Computed values

When cubic Ag4BaF12 [Im-3m, cubic] is calculated with r2SCAN meta-GGA, the ω_p is 3.63 eV, the root mean square (RMS) electron velocity on the Fermi surface is 5.27 ×10⁵ m/s and the electrical resistivity times electron MFP is 20.4 ×10⁻¹⁶ Ω m². When Mg10Zn3Ga3 [P-62m] is calculated with r2SCAN meta-GGA, the ω_p is 4.72 eV, the root mean square (RMS) electron velocity on the Fermi surface is 6.92 ×10⁵ m/s, the electrical resistivity times electron MFP is 16.2 ×10⁻¹⁶ Ω m², the smallest intraband plasma frequency is 4.59 eV, the highest plasma frequency ω_p in any direction is 4.98 eV and the ρλ product along the best axis is 14.2 ×10⁻¹⁶ Ω m².